Calculated properties

| formula | symmetry | method | result |
|---|---|---|---|
| Pt | Fm-3m | revTPSS | unit cell volume (4 atoms) 60.07 Å³ |
| ZnNiO₂ | Pmmm | PET-OMat-S (machine-learned potential) | volume of the conventional unit cell (4 atoms) 39.31 Å³ |